Simulation summary

formula  symmetry  case  theory  remark  result
yttrium rhodium silicide Y2RhSi2  C2/m  -  DFT-r2SCAN  -  bulk modulus 110 GPa
BaHo3(OH)10F·H2O  P1  -  DFT-r2SCAN  -  density 5.30 g/cm³; energy above competing phases 41 meV/atom
Ba5Mn3O12F  P63/m  -  r2SCAN+U  -  energy of formation -2.58 eV per atom
La3Mg3Ir2Au intermetallic  P-62m  -  DFT-r2SCAN  -  mean Bader basin volume (La) 22.9 Å³; mean Bader basin volume (Mg) 8.0 Å³; mean Bader basin volume (Ir) 36.2 Å³; mean Bader basin volume (Au) 43.4 Å³
Sc5TaCo6 intermetallic  Immm  -  DFT-r2SCAN  -  mean Bader charge (Sc) 1.45 e; mean Bader charge (Ta) 0.81 e; mean Bader charge (Co) -1.34 e
IrBi2 intermetallic  P21/c  -  r2SCAN+SOC  The undoped crystal's own electrons and holes change the coefficient by 10 μV/K or more up to 10²⁰ per cm³ at 300 K, up to 10²⁰ at 600 K and up to 10²¹ at 900 K, and the second set's often at heavier doping and lower temperature too. Those values, of which some even have their sign reversed, hang on the overlap, and on giving electrons and holes the same relaxation time. HSE06 gives these bands a gap of 0.07 eV  undoped Seebeck coefficient (third, 300 K) 19 μV/K; undoped Seebeck coefficient (third, 600 K) 37 μV/K; undoped Seebeck coefficient (third, 900 K) 25 μV/K
Ag2Te2Se  C2/m  -  DFT (LDA)  -  theoretical band gap 0.00 eV
barium manganese tantalum oxide Ba2MnTaO6  I4/mmm  (001) surface, outermost layer MnTaO4, subsurface O, from the bulk band edges  DFT-HSE06  -  surface ionization energy 6.37 eV
Ba3Pb2B3O9Br  C2221  -  DFT-r2SCAN  signs depend on the cell's orientation  piezoelectric strain coefficient (d14) 6.4 pC/N; piezoelectric strain coefficient (d25) 3.7 pC/N; piezoelectric strain coefficient (d36) -6.0 pC/N
rubidium strontium nickel fluoride Rb2SrNiF6  Fm-3m  -  DFT-HSE06  -  sizes of the largest moments within atomic spheres (Ni) 1.77 μB
CaAg2V4O12  P4/nbm  holes  r2SCAN+SOC  The holes are so heavy that they may hop rather than move in bands, which the calculation assumes  highest power factor over relaxation time (300 K) 4.5 ×10¹⁰ W/(m K² s)
Zr2Pd9Sn intermetallic  P4/mmm  -  DFT-r2SCAN  -  resistivity times mean free path along worst axis 112 ×10⁻¹⁶ Ω m²